First-principles data

Compound; Symmetry; Functional; Result
BiSr2Ba2SbO; #107; r²SCAN+rVV10; "average vibrational frequency of the barium atoms 76 1/cm; average vibrational frequency of the strontium atoms 119 1/cm; average vibrational frequency of the bismuth atoms 69 1/cm; average vibrational frequency of the antimony atoms 93 1/cm; average vibrational frequency of the oxygen atoms 260 1/cm"
SmCsO2; #194; r2SCAN; "average vibrational frequency of the cesium atoms 83 1/cm; average vibrational frequency of the samarium atoms 133 1/cm; average vibrational frequency of the oxygen atoms 323 1/cm"
Mg4BaSi3; #123; r2SCAN; "average phonon wavenumber 211 1/cm; Debye temperature θD from the average phonon frequency 404 K; largest phonon band gap 27 1/cm; zero-point energy 39.2 meV/atom; heat capacity per unit mass at constant volume and 298 K 0.569 J/g·K"
Fe2MnSi; Fm-3m; r2SCAN; "average vibrational frequency of the iron atoms 245 1/cm; average vibrational frequency of the manganese atoms 258 1/cm; average vibrational frequency of the silicon atoms 325 1/cm"
TiTl2O3; #62; r2SCAN; "average vibrational frequency of the thallium atoms 59 1/cm; average vibrational frequency of the titanium atoms 347 1/cm; average vibrational frequency of the oxygen atoms 374 1/cm"
Ti4YCa3O12; #6; r²SCAN+U; "average vibrational frequency of the calcium atoms 206 1/cm; average vibrational frequency of the yttrium atoms 165 1/cm; average vibrational frequency of the titanium atoms 297 1/cm; average vibrational frequency of the oxygen atoms 395 1/cm"
lead formate; #19; r²SCAN+rVV10; "average vibrational frequency of the lead atoms 71 1/cm; average vibrational frequency of the hydrogen atoms 1626 1/cm; average vibrational frequency of the carbon atoms 899 1/cm; average vibrational frequency of the oxygen atoms 448 1/cm"
NbBa3NaO6; #167; r2SCAN; "average vibrational frequency of the sodium atoms 203 1/cm; average vibrational frequency of the barium atoms 106 1/cm; average vibrational frequency of the niobium atoms 243 1/cm; average vibrational frequency of the oxygen atoms 346 1/cm"